Ta₂Ru₅CuB₂ (space group #127)
functional: r²SCAN
plasma energy ħω_p: 3.33 eV
root-mean-square Fermi velocity: 2.93 ×10⁵ m/s
electrical resistivity times electron MFP: 14.5 ×10⁻¹⁶ Ω m²
lowest plasma frequency ωp: 2.61 eV
maximum plasma frequency: 4.43 eV
best-axis ρλ: 8.22 ×10⁻¹⁶ Ω m²

MnCr2O4 (space group Fd-3m)
functional: r²SCAN+U
B/G ratio: 2.64
longitudinal sound velocity: 7.58 km/s
shear wave velocity: 3.80 km/s
Debye-averaged speed of sound: 4.26 km/s
θD: 574 K
κ_min: 1.7 W m-1 K-1

Na₂MnCr₂O₆ (space group #12)
functional: r²SCAN+U
me* (DOS): 4.4 m_0
300 K effective density of conduction-band states NC: 2.3e+20 cm⁻³
energy offset of the next same-spin conduction band: 0.13 eV
energy offset to the CBM of the other spin channel: 0.86 eV
hole effective mass mh*: 5.6 m_0
effective hole mass for density of states calculations: 7.6 m_0

C₁₂H₂₂O₂ (space group #4)
functional: r²SCAN+rVV10
H–O nearest-neighbor distance: 0.98 Å
C–H nearest-neighbor distance: 1.09 Å
C–C nearest-neighbor distance: 1.34 Å

ordered ZrSb₀.₅P₀.₅ (space group #194)
functional: r²SCAN
average Bader volume of Zr: 14.7 Å^3
average Bader volume of Sb: 31.7 Å^3
average Bader volume of P: 24.1 Å^3

ZnO (space group #186), Inᵢ diffusion, wurtzite, +3 charge state
functional: HSE
remark: r2SCAN's barrier changed by +0.34 eV from the smaller supercell to the larger, so it may not be converged in the cell's size
Em in the (0 0 1) plane: 1.45 eV

MnV2Te4 (space group C2/m)
functional: r²SCAN
absolute value of the spin moment μS at the Mn site (SOC included): 4.30 μB
absolute value of the spin moment μS at the V site (SOC included): 2.24 μB
total spin moment (SOC included): 9.04 μB per formula unit

Pb₂S (space group #59)
functional: r²SCAN+rVV10
volume: 28 Å3/atom